DFT results

Task: estimate the HSE06 result for trigonal TiBe2Ca3Si2As6O20 [P-3c1, no. 165].
Answer: calculated band gap 3.97 eV

Q: What does r2SCAN+rVV10 give for monoclinic ScYSe3 [C2/m, no. 12]?
A: The electron density of states mass is 0.93 m_e, the effective density of conduction states at 300 K is 2.2e+19 per cm³, the distance to the next conduction band is 0.50 eV, the hole mass is 0.46 m_e, the hole density of states mass is 0.50 m_e and the effective density of valence states at 300 K is 9e+18 per cm³.

Q: What does vdW-DF3-opt2 give for monoclinic Al2Sc3YN6 [P2/m, no. 10]?
A: The formation energy is -1.72 eV/atom.

Task: estimate the r2SCAN result for orthorhombic Ga3SrBa [Cmcm, no. 63].
Answer: interband ε2 (3 eV) 9.8 and interband ε2 (5 eV) 5.2

Task: estimate the r2SCAN result for trigonal ZrInN [P3m1, no. 156] (NM calculation).
Answer: calculated band gap 0.00 eV

Q: What does SevenNet-l3i5 (machine-learned potential) give for rhombohedral Ga3B2As5 [R3m, no. 160]?
A: The formation energy is -0.05 eV/atom.

Task: estimate the r2SCAN result for monoclinic InCuAg2F6 [P21/c, no. 14].
Answer: electrons per atom (filled shells, Ag 4d) 10, band centre from the Fermi level (filled shells, Ag 4d) -3.15 eV, electrons per atom (filled shells, Cu 3d) 9.6, band centre from the Fermi level (filled shells, Cu 3d) -0.98 eV, electrons per atom (filled shells, In 5s) 0.5 and band centre from the Fermi level (filled shells, In 5s) -7.99 eV

Task: estimate the r2SCAN result for monoclinic PaO2HSe [P21/m, no. 11].
Answer: energy above hull 58 meV/atom, cohesive energy 5.72 eV/atom, density 8.39 g/cm³ and formation energy with spin-orbit coupling -2.351 eV/atom

Q: What does PET-OMat-S (machine-learned potential) give for tetragonal Co5TiGe4 [P4/mmm, no. 123]?
A: The shear modulus (Hill average) is 25.90 GPa, the Young's modulus (Hill average) is 73.38 GPa, the elastic constant C11 is 180.3 GPa, the elastic constant C12 is 156.8 GPa, the elastic constant C13 is 117.2 GPa and the elastic constant C33 is 182.3 GPa.

Task: estimate the r2SCAN result for the (0001) trigonal AgTiB surface [P-3m1, no. 164].
Answer: work function 3.51 eV

Q: What does r2SCAN+rVV10 give for SrSb2O4 [C2/m]?
A: The bulk modulus is 25 GPa.

Q: What does r2SCAN give for tetragonal Ir2MoTa [P4/mmm, no. 123]?
A: The elastic constant (C11) is 424 GPa, the elastic constant (C12) is 281 GPa, the elastic constant (C13) is 222 GPa, the elastic constant (C33) is 526 GPa, the elastic constant (C44) is 181 GPa and the elastic constant (C66) is 230 GPa.

Q: What does r2SCAN+U shifted to the HSE06 gap give for β-CeKF4?
A: The refractive index at long wavelengths is 1.50, the electronic permittivity is 2.24, the refractive index at 589 nm is 1.50, the birefringence at long wavelengths is 0.013, the birefringence at 589 nm is 0.013 and the Abbe number is 100.

Q: What does HSE06 give for monoclinic GaInScN3 [C2/m, no. 12]?
A: The calculated widest gap near the Fermi level is 2.635 eV and the calculated gap between filled and empty levels is 2.635 eV.

Task: estimate the SevenNet-0 (machine-learned potential) result for trigonal WVNb [P-3m1, no. 164] (+5.4% shear, axes [0001] and [1-100]).
Answer: lowest optical phonon at the zone centre (negative if imaginary) 74.99 cm⁻¹

Q: What does HSE06+BSE give for C10H12N2O4 [P-1]?
A: The binding energy of the lowest direct exciton is 1.880 eV, the energy of the lowest bright exciton is 4.440 eV and the refractive index at 589 nm with excitons is 1.815.